Calculated properties

r2SCAN predicts that WTiB₄ in Immm has an energy above hull (E_hull) of 87 meV per atom, a cohesion energy of 6.89 eV atom⁻¹, a Fermi-level density of states of 0.30 per eV per atom, a γ_bare of 4.26 mJ/(mol K²), a density of 8.89 g/cc and a DFT+SOC formation energy of -0.643 eV atom⁻¹.
r2SCAN predicts that Y2Pd3Pt3 in Pmmm has an energy above hull (E_hull) of 1 meV per atom, a cohesion energy of 5.68 eV atom⁻¹, a Fermi-level density of states of 0.56 per eV per atom, a γ_bare of 10.56 mJ/(mol K²), a density of 13.07 g/cc and a DFT+SOC formation energy of -0.951 eV atom⁻¹.
r2SCAN predicts that AuPd in Pmma has an energy above hull (E_hull) of 28 meV per atom, a cohesion energy of 3.84 eV atom⁻¹, a Fermi-level density of states of 0.56 per eV per atom, a γ_bare of 2.64 mJ/(mol K²), a density of 15.52 g/cc and a DFT+SOC formation energy of -0.093 eV atom⁻¹.
r2SCAN gives Cr₃S₄ in Fd3̄m an energy above hull (E_hull) of 24 meV per atom, a cohesion energy of 4.18 eV atom⁻¹, a Fermi-level density of states of 0.34 per eV per atom, a γ_bare of 5.53 mJ/(mol K²) and a density of 3.71 g/cc. Measurements on Cr3S4 (brezinaite, C2/m) find a density of 4.11 g/cm³.
r2SCAN gives Cu₂YCeSi₂ in P3̄m1 an energy above hull (E_hull) of 0.0 meV per atom, a cohesion energy of 4.89 eV atom⁻¹, a Fermi-level density of states of 0.46 per eV per atom, a γ_bare of 6.48 mJ/(mol K²) and a density of 5.85 g/cc.
r2SCAN gives NiMg₂Ca₂As₃ in P6₃/mmc an energy above hull (E_hull) of 45 meV per atom, a cohesion energy of 3.61 eV atom⁻¹, a Fermi-level density of states of 0.31 per eV per atom, a γ_bare of 5.92 mJ/(mol K²) and a density of 3.97 g/cc.
r2SCAN predicts that NaRhTeO6 in P-31c has an energy above hull (E_hull) of 80 meV per atom, a cohesion energy of 3.95 eV atom⁻¹, a Fermi-level density of states of 0.18 per eV per atom, a γ_bare of 3.78 mJ/(mol K²), a density of 4.95 g/cc and a DFT+SOC formation energy of -1.078 eV atom⁻¹.
r2SCAN predicts that In₉Pt₁₃ in C2/m has an energy above hull (E_hull) of 59 meV per atom, a cohesion energy of 4.87 eV atom⁻¹, a Fermi-level density of states of 0.32 per eV per atom, a γ_bare of 16.7 mJ/(mol K²), a density of 15.23 g/cc and a DFT+SOC formation energy of -0.485 eV atom⁻¹.